{"compound": "La₂CuAsS₅", "space_group": "Cmc2₁", "method": "r2SCAN meta-GGA", "B/G ratio": 3.67, "speed of sound (longitudinal) [km s⁻¹]": 4.33, "sound velocity vT (shear mode) [km s⁻¹]": 1.94, "average sound velocity [km s⁻¹]": 2.19, "Debye temp. [K]": 232, "minimum lattice thermal conductivity [W m⁻¹ K⁻¹]": 0.58}
{"compound": "TiFe3Si2", "space_group": "P-3m1", "method": "r2SCAN meta-GGA", "electron mass m* in the basal (ab) plane [m_0]": 2.0, "electron effective mass along [001] [m_0]": 4.2}
{"compound": "CsSrPuCl6", "space_group": "P-31c", "method": "r2SCAN+U", "magnetisation μ0M [T]": 0.16}
{"compound": "LaRhZn₁₁", "space_group": "C2/m", "method": "r2SCAN meta-GGA", "intensity reflection coefficient at 450 nm [%]": 61, "intensity reflection coefficient at 550 nm [%]": 62, "intensity reflection coefficient at 633 nm [%]": 61, "intensity reflection coefficient at 650 nm [%]": 62}
{"compound": "LaAlO₃", "space_group": "I4/mcm", "method": "an optimally tuned hybrid (PBE-based)", "tuned short-range exact-exchange mixing parameter [%]": 28.2, "⟨r²⟩ − ⟨r⟩² of the Wannier function used for tuning [Å²]": 1.33}
{"compound": "RbCO₂N₅", "space_group": "Cc", "method": "r2SCAN meta-GGA", "effective mass of holes in the c direction [m_0]": 22}
{"compound": "ordered Ba₀.₅Ca₀.₅SO₄", "space_group": "P3̄m1", "method": "r2SCAN meta-GGA", "me* [m_0]": 0.69}
{"compound": "BeSe", "space_group": "P63/mmc", "method": "r2SCAN meta-GGA", "compression modulus [GPa]": 92, "observed": "BeSe (F-43m): bulk modulus 92.2 GPa"}